DFT results

HSE06+SOC predicts that a Si$_{0.125}$Ge$_{0.8125}$Sn$_{0.0625}$/AlAs heterostructure, pseudomorphic on GaAs(110) (remark: this method failed a lab check: barrier for electrons) has an electron barrier from Si$_{0.125}$Ge$_{0.8125}$Sn$_{0.0625}$ into AlAs of 0.010 eV.